Computed values

At the ensemble Monte Carlo (on r2SCAN's valleys corrected by HSE06) level, KInP in C2/m, #12 (remark: with couplings borrowed from higher states) shows an electron drift velocity v_d at E = 100 kV/cm of 1.09 10⁷ cm/s.